DFT results

crystal & space group & case & theory & median mean free path of heat carriers [nm] & v$_{median}$ of heat-carrying phonons [km s⁻¹] & median τ of heat-carrying phonons [ps] \\
\hline
Er$_{3}$Cu$_{3}$Sb$_{4}$ & I$\bar{4}$3d & T/K = 300 & r2SCAN meta-GGA & 33 & 2.2 & 16 \\
ScCrN$_{2}$ & R$\bar{3}$m & T/K = 300 & r2SCAN meta-GGA & 95 & 5.2 & 16 \\